## Sc2GeS (I41/amd, #141), temperature: 300, mass of: S, mass: 16.0
Boltzmann equation in r²SCAN, with S's mass set to 16 results
remark: without scattering by electrons; metallic, and in good metals electrons carry most of the heat; the lattice part leaves out scattering by electrons, so may be too high
r2SCAN lattice thermal conductivity κ_lat in the b direction at 300 K from the Boltzmann transport equation with one element's mass altered: 22.19 W/(m K)
κph ∥ c (300 K, phonon BTE, DFT-r2SCAN, modified mass for one element): 14.65 W/(m K)